Computed values

Task: estimate the r2SCAN+rVV10 result for the molybdenum tungsten telluride Mo3WTe8 (Imm2, no. 44) (-0.75% biaxial strain parallel to (010)).
Answer: maximum first-shell Te–neighbour separation r_max 2.722 angstrom and lattice strain perpendicular to the (010) planes 0.400 %